The DFT code (rVV10) predicts that Mg2(difluoroterephthalate)(terephthalate)(dabco) has a BE of NF<sub>3</sub> of 25.0 kJ mol⁻¹, a D<sub>calc</sub> of 0.726 g/cm³, a diameter of the largest sphere that fits in the pores of 9.20 angstrom and a limiting pore aperture of 7.4 angstrom.
r2SCAN predicts that Cu<sub>3</sub>PtO<sub>4</sub> in #13 has a theoretical energy gap of 0.4 eV.
PET-MAD-S 1.6+D3(BJ) (machine-learned potential) predicts that InGaPAs in Pmm2 (+1% biaxial strain in the (100) plane, other dimensions held) has a lowest ω<sub>opt</sub>(Γ) (< 0 if imaginary) of 75.57 cm⁻¹.
LDA gives rocksalt cesium hydride in #225 a conduction-band effective mass of 0.41 m0.